DFT results

| formula | symmetry | functional | α<sub>a</sub> (300 K) [10⁻⁶/K] | coefficient of linear thermal expansion (CLTE) parallel to b at 300 K [10⁻⁶/K] | linear thermal expansion coefficient along the c axis at 300 K [10⁻⁶/K] | experiment |
|---|---|---|---|---|---|---|
| CaRhIn intermetallic | Pnma | DFT (r2SCAN) | 15.4 | 13.6 | 8.8 | - |
| barium yttrium zinc oxide (BaY<sub>2</sub>ZnO<sub>5</sub>) | Pnma | DFT (r2SCAN) | 12.9 | 11.1 | 9.3 | - |
| CdI2-type PdTe<sub>2</sub> | - | r2SCAN+rVV10 | 9.9 | 9.9 | 18.6 | linear thermal expansion coefficient = 30 10⁻⁶/K (Cd(OH)2 (C6) type, along c, 293 to 557 K, high-temperature X-ray diffraction) |